When an Au_Si-B_Si pair in diamond cubic elemental silicon (No. 227) is calculated with HSE06, the association energy (Au_Si⁺¹ + B_Si⁻¹ + h⁺ → (Au_Si–B_Si)⁺¹, positive means attraction) is 0.56 eV, the association energy (Au_Si⁺¹ + B_Si⁻¹ → (Au_Si–B_Si)⁰, positive means attraction) is 0.30 eV, the association energy (Au_Si⁰ + B_Si⁻¹ → (Au_Si–B_Si)⁻¹, positive means attraction) is -0.07 eV and the association energy (Au_Si⁻¹ + B_Si⁻¹ → (Au_Si–B_Si)⁻², positive means attraction) is -0.52 eV.
We ran HSE06 on B on Mg's site next to N on O's site in MgO (Fm-3m) and found that its association energy (B_Mg⁺¹ + N_O⁻¹ → (B_Mg–N_O)⁰, positive means attraction) is 2.10 eV and its association energy (B_Mg⁻¹ + N_O⁻¹ → (B_Mg–N_O)⁻², positive means attraction) is 1.55 eV.